DFT results

According to SevenNet-0 (machine-learned potential), Nb3Ru [Cmcm] has a cell volume V (Z = 4) of 274.7 Å³.
At the PET-OMATPES (a learned potential that was trained on r2SCAN), at its own relaxed structure and not DFT's level, B2 ZrIr shows a cell volume V of 35.80 Å³ and a number of atoms in the cell of 2.
According to r2SCAN0, chalcopyrite silver aluminium selenide [I-42d, tetragonal] has a cell volume V (Z = 4) of 391.7 Å³ and a volume per atom of 24.48 Å³.
According to DFT-LDA, Cd3HgS4 [R3m, rhombohedral] has a cell volume V (hexagonal axes) of 582.0 Å³, a number of atoms in the cell of 24 and a volume per atom of 24.25 Å³.
At the r2SCAN meta-GGA level, CdHgSTe [R3m, rhombohedral] shows a cell volume V (hexagonal axes) of 365.4 Å³ and a number of formula units Z of 3.
According to HSE06 hybrid DFT, Pd3Tl2Se2 [R-3m, rhombohedral] has a cell volume V (hexagonal axes, 21 atoms) of 445.3 Å³.
At the rigid-ion Morse (force field) level, zirconium orthosilicate (ZrSiO4) [Cmmm, orthorhombic] (remark: doubtful: it relaxed to a cell whose proportions differ from the given one's by over 8%) shows a cell volume V of 126.2 Å³ and a number of atoms in the cell of 12.
At the PET-OMAD-S (machine-learned potential) level, aluminum monotelluride (AlTe) [Fm-3m, cubic] shows a cell volume V of 193.0 Å³ and a number of formula units Z of 4.
According to vdW-DF-cx, SrCaCu2O4 [P4/mmm, tetragonal] has a cell volume V (8 atoms) of 98.24 Å³.
At the r2SCAN+rVV10 level, ScBi2 [I4/mmm, tetragonal] shows a cell volume V of 166.4 Å³ and a number of atoms in the cell of 6.
At the DFT-LDA level, Mg2NiAu [Fm-3m, cubic] shows a cell volume V (Z = 4) of 238.8 Å³.
At the SevenNet-l3i5 (machine-learned potential) level, Sr2ZnSe2F2 [P-4m2, tetragonal] shows a cell volume V (Z = 1) of 149.8 Å³.
According to PET-OMAD-S (machine-learned potential), SrMoWS6 [C2] has a cell volume V (18 atoms) of 413.3 Å³.
According to r2SCAN meta-GGA, tungsten (W) has a cell volume V of 31.95 Å³, a number of atoms in the cell of 2 and a volume per atom of 15.97 Å³.
At the DFT (PBE) level, BTO (BaTiO3) [Amm2, orthorhombic] shows a cell volume V (Z = 2) of 134.7 Å³ and a volume per atom of 13.47 Å³.
According to r2SCAN+SOC, Ca6Mg2Cu3Ag [I4mm, tetragonal] has a cell volume V of 614.6 Å³, a number of formula units Z of 2 and a volume per atom of 25.61 Å³.